At the r²SCAN+U level, KCrP2O7 (space group P21/c) shows a mean atoms-in-molecules (AIM) charge on K of 0.90 e, a mean atoms-in-molecules (AIM) charge on Cr of 2.02 e, a mean atoms-in-molecules (AIM) charge on P of 3.88 e and a mean atoms-in-molecules (AIM) charge on O of -1.53 e.